ZnMn2O4 [I41/amd] / PBE / formation energy -1.61 eV/atom [experimental value: formation enthalpy -1337 kJ/mol (hetaerolite, 298.15 K)]
NaAg3Cl4 [I-42m] / r²SCAN+rVV10 / formation energy -0.97 eV/atom
Ca2ScBiO6 [Fm-3m] / HSE06 / formation energy -2.36 eV/atom
Rb2NaMn3F12 [P-1] / r²SCAN+U / formation energy -2.96 eV/atom
B2CS [I-42d] / PET-OMat-S (machine-learned potential) / formation energy -0.20 eV/atom
CdZnSi2As4 [I-4] / PBEsol / formation energy -0.13 eV/atom
BaMn2Am2O7 [I4/mmm] / r²SCAN+U / formation energy -2.76 eV/atom
CsAgPb2F8 [P2/m] / r2SCAN / formation energy -2.20 eV/atom
Sn2Si3Ge5 [R3m] / rev-vdW-DF2 / formation energy 0.09 eV/atom
Mg3AuGa3Ge2 [P-62m] / mBEEF / formation energy -0.25 eV/atom
CaZrIrAl [F-43m] / rSCAN / formation energy -0.54 eV/atom
Cu6OF11 [Amm2] / r2SCAN / formation energy -1.67 eV/atom
VMnAs [P4/nmm] / r2SCAN / formation energy -0.50 eV/atom
Co4Ni3Pd [P-6m2] / PET-OMat-S (machine-learned potential) / formation energy 0.04 eV/atom
3R-AgInO2 / BLYP / formation energy -1.09 eV/atom
Ba3Ag2Cd2As4 [P-3m1] / PBEsol+D3(BJ) (remark: doubtful: it includes the strain energy of another functional's geometry) / formation energy -0.72 eV/atom